Within r2SCAN+rVV10, In2SbTe in P4/mmm, No. 123 is found to have a net magnetic moment of 0.00 μB/atom.